Within PBEsol+D3, MgBeGe2P4 [I-4] is found to have a volume of the unit cell of 308.2 Å³, a number of atoms in the cell of 16 and a volume per atom of 19.26 Å³.